Computed values

PBEsol run on Ti2CuAl2 (I4mm), biaxial ε∥ = +1%, (001) plane finished: D(E) averaged from about 0.2 eV below to about 0.2 eV above EF = 0.666 states/eV per atom, ΔE vs. the undeformed cell = 1.279 meV atom⁻¹, mean biaxial stress (tension positive) = 1.595 GPa
r2SCAN, with independent particles run on SnGe3Si4 (I-42m), gap: own, wavelength: 365, period: 100, width: 30, height: 150 finished: film refractive index at 365 nm = 4.60, k_film(365 nm) = 2.25
r2SCAN+rVV10 run on C13H12Cl2O6Zn (P-1) finished: minimum H–C interatomic distance = 1.08 Å, minimum C–O interatomic distance = 1.27 Å, minimum C–Cl interatomic distance = 1.78 Å, minimum Zn–O interatomic distance = 1.99 Å
r2SCAN+U run on FeAl2TeO8 (Cmmm) finished: C44 = 160 GPa, C55 = 153 GPa, C66 = 67.5 GPa
r2SCAN with spin–orbit coupling run on Hg3Te2S (Cmc21) (remark: The undoped crystal's own electrons and holes change the coefficient by 10 μV/K or more up to 10¹⁹ per cm³ at 300 K, up to 10²⁰ at 600 K and up to 10²⁰ at 900 K, and the second set's often at heavier doping and lower temperature too. Those values, of which some even have their sign reversed, hang on the gap, and on giving electrons and holes the same relaxation time. r2SCAN usually makes a gap too narrow) finished: intrinsic a-axis conductivity normalised by the relaxation time τ at 300 K = 0.63 ×10¹⁸ per Ω m s, intrinsic a-axis conductivity normalised by the relaxation time τ at 600 K = 1.7 ×10¹⁸ per Ω m s, intrinsic a-axis conductivity normalised by the relaxation time τ at 900 K = 3.1 ×10¹⁸ per Ω m s, intrinsic σ/τ along b at 300 K = 0.72 ×10¹⁸ per Ω m s, intrinsic σ/τ along b at 600 K = 1.9 ×10¹⁸ per Ω m s, intrinsic σ/τ along b at 900 K = 3.2 ×10¹⁸ per Ω m s
MS-B86bl run on CaMoF6 (R-3m), constrained to the SrMoF6 lattice finished: net magnetic moment μ = 0.2 μB/atom
r2SCAN+rVV10 run on amorphous Hf-Si-O-N (cation ratio Hf:Si = 60:40, N/(N+O) = 0.5) (remark: a learned potential made the glass; this method failed its lab check; its conductivities tend to be low) finished: harmonic (Allen-Feldman) thermal conductivity at 600 K = 0.813 W/(m·K)
r2SCAN run on SrMgAu2Ga (I-4m2), (001) face, Au termination above MgGa finished: work function = 4.4 eV